compound; symmetry; system; method; remark; result
Cd(VO)2(PO4)2; #14; -; r2SCAN+U; -; "fully spin-polarised energy range at the top of the valence band 1.51 eV; CBM offset between the two spin channels 0.74 eV"
HgC4N2H4Cl2; #12; -; r2SCAN+rVV10; -; "EFG asymmetry (C) 0.66; electric field gradient Vzz at N -7.61 ×10²¹ V/m²; EFG asymmetry (N) 0.51; size of the N NMR quadrupolar coupling CQ 3.76 MHz; position of the highest-frequency peak in the nitrogen NQR spectrum 3.30 MHz"
rock-salt MgSe; Fm-3m; (210) surface, ending in MgSe over MgSe, from the bulk band edges; r2SCAN; -; surface EA 3.03 eV
SeBr3; #8; on the lattice of TeBr3; TASK; doubtful; hole effective mass (harmonic mean over directions) 3.867 m_0